DFT results

With DFT (r2SCAN), we obtain for MgAg5Zn4 in P4/mmm a formation enthalpy of -0.1 eV/atom.
Calculations on CaTiTeO6 in No. 149 with DFT (r2SCAN) yield a powder SHG coefficient of 2.31 pm/V, a maximum second-order NLO coefficient d for co-polarized fundamental and SH waves of 3.35 pm/V and a nonlinear optical Miller delta δM of 0.094 pm/V.
Calculations on Se vacancy in Cu3PSe3S in Cm (site 4b at 0.14 0.26 0.26, in the growth that favours it most) with r2SCAN with HSE06 band edges (remark: further charges may be stable) yield a defect formation energy at the valence band maximum (q = 0) of 1.15 eV.
With DFT (r2SCAN), we obtain for CaMnHf2N4 in No. 63 an EFG Vzz (Ca) of 2.92 ×10²¹ V/m², an EFG asymmetry parameter η at the Ca site of 0.52, a modulus of the calcium nuclear quadrupole coupling e²Qq/h of 2.88 MHz, a frequency of the uppermost Ca NQR line of 0.599 MHz, an EFG Vzz (Mn) of 1.36 ×10²¹ V/m² and an EFG asymmetry parameter η at the Mn site of 0.24.
With r2SCAN+rVV10, we obtain for C4H13Cl2N5O2 in No. 15 an electron band mass of 7.50 m₀.
Calculations on C11H15ClN4 in P21 with r2SCAN+rVV10 yield a V/N of 10 A^3/atom.
With hybrid DFT (HSE06), we obtain for NbMoSe5 in P21/m a theoretical band gap of 0.0 eV.
With DFT (r2SCAN), we obtain for Ba2MgAu in Amm2 a wavelength of the reflectance dip of 450 nm and a dip reflectivity R_dip of 44 %.
Calculations on BaAu3Al4 in No. 123 with DFT (r2SCAN) yield an avg. Bader vol. (Ba) of 25.4 Å3, an avg. Bader vol. (Au) of 35.5 Å3 and an avg. Bader vol. (Al) of 9.2 Å3.
Calculations on a (001)-oriented Cs2RbCo(CN)6 surface in No. 14 (outermost layer a half-occupied layer of Cs2N2, subsurface C) with DFT (r2SCAN) yield an occupied surface-state level above the bulk VBM of 0.21 eV and an average surface stress (fxx + fyy)/2 (positive in tension) of 0.0 N/m.
Calculations on Eu3TcO6 in R-3 with DFT (r2SCAN) yield a μ_Eu of 6.23 Bohr magnetons.
With r2SCAN+U, we obtain for PbCuTe2O7 in No. 57 a Pb 6s orbital occupancy per atom of 1.9, an occupied Pb 6s band centre relative to the VBM of -5.32 eV, a Pb 6p orbital occupancy per atom of 0.8, an occupied Pb 6p band centre relative to the VBM of -2.87 eV, a Cu 3d orbital occupancy per atom of 9.2 and an occupied Cu 3d band centre relative to the VBM of -3.11 eV.
Calculations on C28H46Li2N4 in No. 2 with r2SCAN+rVV10 yield a hole eff. mass (7° from [110]) of 25 m₀, a hole effective mass at 9 degrees from the direction perpendicular to the ab plane of 28 m₀ and a hole eff. mass (7° from [1−10]) of 42 m₀.
With BLYP, we obtain for V2MoFe in No. 225 a lowest q = 0 optical phonon frequency ν_opt (minus sign if imaginary) of 183.9 cm^-1.
Calculations on HfRh2P2 in P-3m1 with DFT (r2SCAN) yield a G-modulus of 75.3 GPa, an E-modulus of 200 GPa, a Poisson's ratio of 0.33, a volumetric mass density of 9.55 g cm⁻³, a B of 192 GPa and a universal anisotropic index of 0.18.
With PBE0, we obtain for the O interstitial in β-Si3N4 (remark: the host may rearrange around O_i(-2)) a metastable (-/2-) double acceptor level above the valence band of 2.80 eV.
With DFT (r2SCAN), we obtain for Zr2Ir in No. 140 a lattice parameter a of 6.504 Å and a lattice parameter c of 5.786 Å. In experiments on Zr2Ir (I4/mcm), a = 6.512, c = 5.673 Å.
Calculations on Mn2CuAu6 in No. 136 with r2SCAN with spin–orbit coupling yield a magnetocrystalline anisotropy constant of 1.51 MJ/m³, a MAE of 0.69 meV per magnetic atom, an anisotropy field of 5.5 T, a κ (magnetic hardness) of 2.00, an upper bound on (BH)_max of 95 kJ/m³ and a total spin magnetisation (μ₀M_spin) of 0.69 T.
Calculations on Zn2SiTe4 in No. 121 with r2SCAN with spin–orbit coupling yield an undoped electrical conductivity over relaxation time along the a axis at 900 K of 0.0019 ×10¹⁸ per Ω m s and a σcc/τ at zero doping and T = 900 K of 0.0018 ×10¹⁸ per Ω m s.
With DFT (r2SCAN), we obtain for BaAlSn in Pnma an interband ε2 at 3 eV of 17 and an interband ε2 at 5 eV of 5.5.
With DFT (r2SCAN), we obtain for Cs2RbCdH5 in No. 140 an electron band mass of 0.51 m₀.
Calculations on Ti2CuAl5 in No. 123 with PET-OMAD-S (machine-learned potential) (remark: without LO-TO splitting) yield an ω_max(Γ) of 343 cm^-1.
Calculations on ZrTiC in No. 12 with DFT (r2SCAN) yield a mean imaginary part of the interband dielectric function from 800 to 2500 nm of 30.
Calculations on Ba4ScPu3O12 in No. 229 with DFT (r2SCAN) yield a theoretical energy gap for the semiconducting spin direction of 4.02 eV.